Calculations on interstitial H in MgCdSe2 (P3m1) (in the growth that favours it most) with r²SCAN+rVV10 with HSE06 band edges yield a defect formation energy of the +1 charge state for E$_{F}$ at the valence band edge of 0.41 eV, a defect formation energy of the 0 charge state for E$_{F}$ at the valence band edge of 2.72 eV and a defect formation energy of the -1 charge state for E$_{F}$ at the valence band edge of 3.62 eV. Calculations on the (0 1 0) surface plane of CsSmZnTe$_{3}$ (Cmcm, #63) (Cs termination above 2 Te) with r²SCAN+rVV10 yield a surface formation energy of 0.4 J m-2. Calculations on V$_{6}$NiSb (Pm$\bar{3}$, #200) with r²SCAN + SOC yield a magnetic polarization J (spin only) of 0.40 T. With DFT (r2SCAN), we obtain for Hf2Co3Si5 (Cmc21) a per-atom electron population of the occupied Hf(5d) states of 3.3, an occupied Hf 5d band centre relative to E$_{F}$ of -3.43 eV, a per-atom electron population of the occupied Co(3d) states of 8.0, an occupied Co 3d band centre relative to E$_{F}$ of -2.33 eV, a per-atom electron population of the occupied Si(3p) states of 2.8 and an occupied Si 3p band centre relative to E$_{F}$ of -4.52 eV. Calculations on amorphous Si$_{16.4}$Ca$_{10}$B$_{7.6}$Al$_{6}$O$_{54.1}$N$_{6}$ with r²SCAN+rVV10 (remark: a learned potential made the glass) yield an average Born effective charge of Al of 2.69 e, an average Born effective charge of B of 1.96 e, an average Born effective charge of Ca of 2.36 e, an average Born effective charge of N of -1.97 e, an average Born effective charge of O of -1.73 e and an average Born effective charge of Si of 3.10 e. With DFT (r2SCAN), we obtain for Y$_{4}$Zr$_{2}$In$_{3}$N$_{3}$ (C2/c, #15) an average Bader volume of Y of 15.6 Å^3, an average Bader volume of Zr of 16.0 Å^3, an average Bader volume of In of 32.7 Å^3 and an average Bader volume of N of 15.0 Å^3. With r²SCAN+rVV10, we obtain for amorphous Si$_{27.3}$Ca$_{15.4}$O$_{32.1}$N$_{25.2}$ (remark: a learned potential made the glass) a density of 2.853 g/cm3, a Young modulus of 109.501 GPa, a mean number of nearest neighbours around a cation of 4.696, an average bond length of 2.029 Å and an energy of formation ΔE$_{f}$ of -2.288 eV per atom. With DFT (r2SCAN), we obtain for LiSr$_{2}$ReN$_{4}$ (P2$_{1}$/m, #11) an average Bader charge of Li of 0.88 e, an average Bader charge of Sr of 1.52 e, an average Bader charge of Re of 2.17 e and an average Bader charge of N of -1.53 e. Calculations on Na$_{2}$MgZrS$_{4}$ (P2/m, #10) with DFT (r2SCAN) yield a frequency of the lowest Γ-point optical mode (negative values denote imaginary frequencies) of 85.02 cm-1, an average ε$_{∞}$ of 5.465 and an orientationally averaged refractive index in the long-wavelength limit of 2.338. Calculations on Bi2In4S9 (P21/m) (at 300 K) with r²SCAN+rVV10 yield a cubic anharmonicity of the forces at classical thermal amplitudes as a percentage of the harmonic term of 18, a four-phonon share of heat-carrying phonon scattering in per cent of 17 and a wave-like tunneling share of κ$_{L}$ in percent of 32. With DFT (PBEsol), we obtain for chalcopyrite AgAlS2 (I-42d) a frequency of the lowest Γ-point optical mode (negative values denote imaginary frequencies) of 34.90 cm-1 and a κ$_{ph}$ ∥ c at room temperature of 1.185 W/m-K. Calculations on Fr$_{2}$LiTaS$_{4}$ (Fddd, #70) with r²SCAN+rVV10 yield a hull distance of 0.0 meV/atom, a density of 4.90 g/cm3 and an energy of formation including the spin-orbit interaction of -1.460 eV per atom. Calculations on LiYCr$_{2}$O$_{8}$ (I$\bar{4}$m2, #119) with DFT (r2SCAN) yield a volume per atom of 13 A^3/atom. Calculations on ordered NaIn$_{0.5}$Al$_{0.5}$Se$_{2}$ (I$\bar{4}$, #82) with DFT (r2SCAN) yield a frequency of the lowest Γ-point optical mode (negative values denote imaginary frequencies) of 56.66 cm-1. Calculations on MgNiO2 (I41/amd) with r²SCAN+U yield a stiffness coefficient c$_{11}$ of 356 GPa, a stiffness coefficient c$_{12}$ of 102 GPa, a stiffness coefficient c$_{13}$ of 108 GPa, a stiffness coefficient c$_{33}$ of 352 GPa, a stiffness coefficient c$_{44}$ of 122 GPa and a stiffness coefficient c$_{66}$ of 120 GPa. With PET-OMAD-S (machine-learned potential), we obtain for Rb$_{3}$TeF (Pm$\bar{3}$m, #221) a volume per atom of 33 A^3/atom.